{"compound": "scandium zinc germanide ScZnGe", "space_group": "#194", "method": "r2SCAN", "highest phonon energy [meV]": 34}
{"compound": "Zr₄Sb₂AsP", "space_group": "#164", "method": "PBEsol + SOC", "highest phonon energy [meV]": 48}
{"compound": "SrMgIn₃ intermetallic", "space_group": "#119", "method": "r2SCAN", "highest phonon energy [meV]": 27}
{"compound": "MgRhIr₂ intermetallic", "space_group": "#44", "method": "PBEsol + SOC", "highest phonon energy [meV]": 50}
{"compound": "holmium ruthenium boride HoRu₃B₂", "space_group": "#191", "method": "r2SCAN", "highest phonon energy [meV]": 89}
{"compound": "TaRu₇ intermetallic", "space_group": "#187", "method": "r2SCAN", "highest phonon energy [meV]": 31}
{"compound": "platinum zinc phosphide Pt₅ZnP", "space_group": "#123", "method": "PBEsol + SOC", "highest phonon energy [meV]": 44}
{"compound": "YHg₃ intermetallic", "space_group": "#194", "method": "PBEsol + SOC", "highest phonon energy [meV]": 19}
{"compound": "TiCu2P", "space_group": "I41/amd", "method": "r2SCAN", "highest phonon energy [meV]": 47}
{"compound": "Cu5Zn8", "space_group": "I-43m", "method": "r2SCAN", "highest phonon energy [meV]": 32}
{"compound": "ThAu2", "space_group": "P6/mmm", "method": "PBEsol + SOC", "highest phonon energy [meV]": 19}